Computed values

Within r2SCAN, the (10-10) surface plane of Tm<sub>5</sub>MgIn<sub>3</sub> in P6<sub>3</sub>/mcm (remark: on the Tm side of (10−10), with the saddle 0.79 eV below the gas) is found to have an E<sub>a</sub>(H<sub>2</sub>O(g) dissociative adsorption, r2SCAN) of 0.00 eV.